r2SCAN meta-GGA predicts that Ba2CoH5 (I4mm) has a maximum on-site magnetic moment of 0.57 μ_B, a magnetization of 0.00 T, an abs(P(EF)) of 0.0 % and a lowest energy among non-FM spin configurations, referenced to FM of -18 meV per magnetic atom.

r2SCAN meta-GGA gives Eu2BiO2 (I4/mmm) a maximum on-site magnetic moment of 6.15 μ_B, a magnetization of 1.29 T, an abs(P(EF)) of 89 % and a lowest energy among non-FM spin configurations, referenced to FM of 0.0 meV per magnetic atom.

r2SCAN meta-GGA gives Li4Sn (Imma) a maximum on-site magnetic moment of 0.06 μ_B, a magnetization of 0.04 T, an abs(P(EF)) of 6 % and a lowest energy among non-FM spin configurations, referenced to FM of 13 meV per magnetic atom.

r2SCAN meta-GGA predicts that CsCl-type TiCo has a maximum on-site magnetic moment of 1.40 μ_B, a magnetization of 0.39 T, an abs(P(EF)) of 66 % and a lowest energy among non-FM spin configurations, referenced to FM of 83.8 meV per magnetic atom.